Simulation summary

We ran r²SCAN on TcMoTaHf (F-43m) and found that its cell volume V (Z = 4) is 269.8 Å³ and its volume per atom is 16.86 Å³. We ran r²SCAN on Sc2YS4 (Cmcm) and found that its cell volume V is 568.1 Å³, its number of atoms in the cell is 28 and its volume per atom is 20.29 Å³. When CuMo3 (Pm-3n) is calculated with r²SCAN, the cell volume V (Z = 2) is 117.2 Å³. We ran PET-OMat-S (machine-learned potential) on CuNi2Ru2 (P-3m1) and found that its cell volume V (5 atoms) is 62.06 Å³.